{"compound": "Pb2HfTiO6", "space_group": "No. 160", "method": "PBEsol", "cell volume V (hexagonal axes, 30 atoms) [Å³]": 396.6}
{"compound": "CaNi2Si", "space_group": "No. 194", "method": "r2SCAN", "cell volume (Z = 2) [Å³]": 133.8, "volume per atom [Å³]": 16.72}
{"compound": "Rb2BaCl6", "space_group": "No. 2", "method": "r2SCAN+rVV10", "conventional cell volume (Z = 1) [Å³]": 278.9}
{"compound": "purple plague (AuAl2)", "space_group": "No. 225", "method": "PBE", "conventional cell volume (12 atoms) [Å³]": 223.4}